Calculations on cubic CaTeF6 (Fm-3m) with DFT (r2SCAN) yield a shear modulus of 21.4 GPa, a Young's modulus of 57.0 GPa, a Poisson ratio of 0.33, a density of 2.88 g/cm³, a hydrostatic bulk modulus of 56.8 GPa and a universal anisotropy index of 9.2. Calculations on monoclinic C10H19NO (P21) with r2SCAN+rVV10 yield a shear modulus of 6.6 GPa, a Young's modulus of 16.7 GPa, a Poisson ratio of 0.27, a density of 1.21 g/cm³, a hydrostatic bulk modulus of 11.4 GPa and a universal anisotropy index of 2.3. With DFT (r2SCAN), we obtain for cubic YbNiCu4 (F-43m) a shear modulus of 43.0 GPa, a Young's modulus of 115 GPa, a Poisson ratio of 0.34, a density of 9.82 g/cm³, a hydrostatic bulk modulus of 121 GPa and a universal anisotropy index of 0.04. Calculations on chalcopyrite zinc germanium arsenide with DFT (r2SCAN) yield a shear modulus of 44.0 GPa, a Young's modulus of 109 GPa, a Poisson ratio of 0.24, a density of 5.30 g/cm³, a hydrostatic bulk modulus of 69.8 GPa and a universal anisotropy index of 0.50. Measurements on it find a density of 5.32 g/cm³ (chalcopyrite). With DFT (r2SCAN), we obtain for orthorhombic RhTaO4 (Cmmm) a shear modulus of 86 GPa and a Young's modulus of 233 GPa. With DFT (r2SCAN), we obtain for orthorhombic Mg2CoRuSb2 (Ibam) a shear modulus of 43.3 GPa, a Young's modulus of 112 GPa, a Poisson ratio of 0.29, a density of 6.64 g/cm³, a hydrostatic bulk modulus of 88.7 GPa and a universal anisotropy index of 0.84. With r2SCAN+rVV10, we obtain for monoclinic Cd2P3Cl (C2/c) a shear modulus of 26 GPa and a Young's modulus of 66 GPa. Calculations on filled skutterudite NdFe4P12 with DFT (r2SCAN) yield a shear modulus of 129 GPa, a Young's modulus of 308 GPa, a Poisson ratio of 0.19, a density of 5.20 g/cm³, a hydrostatic bulk modulus of 165 GPa and a universal anisotropy index of 0.01.